DFT results

Ta2FeOsAl2 (P4/mmm) / DFT (r2SCAN) / atomic volume: 14.9 Å³ per atom